Simulation summary

Task: estimate the PBE result for ordered Hf0.5Zr0.5O2 (Pc).
Answer: unit cell volume 137.2 Å³ and number of atoms in the cell 12

Task: estimate the r2SCAN result for KAl5S8 (C2/m).
Answer: unit cell volume 528.1 Å³ and number of atoms in the cell 28

Task: estimate the PET-OMat-S (machine-learned potential) result for FePd6Cu (P4/mmm).
Answer: unit cell volume 116.7 Å³, number of formula units Z 1 and volume per atom 14.59 Å³

Task: estimate the r2SCAN result for W3Mo (R-3m).
Answer: unit cell volume (hexagonal axes) 190.1 Å³ and number of formula units Z 3